First-principles data

We ran HSE06+SOC on hole carriers in ordered Mg₀.₂₅Hg₀.₇₅Te (I4̄2m, No. 121) and found that its max. power factor/τ (Seebeck magnitude ≥ 100 μV/K, T = 900 K) is 29 ×10¹⁰ W/(m K² s).
When Sn4Te4SSe3 (Cm) is calculated with LDA, the density of states within about 0.4 eV of the Fermi energy is 0.555 states/eV per atom.